First-principles data

| compound | symmetry | system | theory | remark | highest Γ-point phonon frequency [cm⁻¹] |
|---|---|---|---|---|---|
| Sc5GeTe5 | C2/m | - | PBEsol | without LO-TO splitting | 237 |
| Al2Ca3O6 | R-3, rhombohedral | - | PBE0 | without LO-TO splitting | 909 |
| InNiRhCd | F-43m, cubic | - | r2SCAN | without LO-TO splitting | 189 |
| Al | Cmcm | - | PBEsol | without LO-TO splitting | 343 |
| O | P42/mnm, tetragonal | under an applied pressure of 1.5 GPa | LDA | without LO-TO splitting | 1611 |
| SnGe6C | P3m1, trigonal | +2.25% uniaxial deformation along [0001] | MACE-MPA-0 (machine-learned potential) | without LO-TO splitting | 425 |
| Cu2ZnBaP2 | P-3m1, trigonal | - | PET-OMat-S (machine-learned potential) | without LO-TO splitting | 256 |
| GaIr2Mg | P4/mmm, tetragonal | - | PBEsol | without LO-TO splitting | 356 |
| GaRbTe2 | I4/mcm, tetragonal | - | BEEF-vdW | without LO-TO splitting | 202 |
| NpH3CPO5 | P-1, triclinic | - | r2SCAN+rVV10 | has imaginary modes; without LO-TO splitting | 3144 |
| Ag2SiTeO6 | R3, rhombohedral | - | r2SCAN | without LO-TO splitting | 729 |
| ZnHf2N | P63/mmc, hexagonal | under an applied pressure of 4.5 GPa | HSE06 | without LO-TO splitting | 576 |